Computed values

- Tl$_2$SrCl$_4$ (Amm2, #38): r2SCAN+rVV10 cell volume 414.7 Å³, number of atoms in the cell 14
- NaLiSr2As2 (Ibam): r2SCAN meta-GGA cell volume 611.8 Å³, number of formula units Z 4, volume per atom 25.49 Å³